Computed values

## Zn4SSe2Te (Aem2, #39)
PET-OMat-S (machine-learned potential) results
volume of the unit cell: 771.9 Å³
number of formula units Z: 4

## Tl2HSeBr (P21/m, #11)
PBEsol results
volume of the unit cell: 262.8 Å³
number of formula units Z: 2

## Se (C2/m, #12)
PBE results
volume of the unit cell: 139.2 Å³
number of atoms in the cell: 6

## hexagonal ZrO
r²SCAN results
volume of the unit cell (6 atoms): 77.21 Å³
volume per atom: 12.87 Å³

## Mg5Zn3 (I4/mmm)
r²SCAN results
volume of the unit cell: 297.8 Å³
number of formula units Z: 2

## C16 Al2Cu
optB88-vdW results
volume of the unit cell: 182.6 Å³
number of formula units Z: 4
volume per atom: 15.21 Å³

## HgZnO2 (C2, #5)
MACE-MPA-0+D3(BJ) (machine-learned potential) results
volume of the unit cell: 118.6 Å³
number of formula units Z: 2

## BaCa3Zn2 (P4mm, #99)
BLYP results
volume of the unit cell: 197.8 Å³
number of formula units Z: 1